crystal	method	γ_int [J m⁻²]
PdCu on β-Ga2O3(010)	DFT (r2SCAN)	2.11
Sc3CoC4/SiGe(110) metal-semiconductor junction	DFT (r2SCAN)	0.33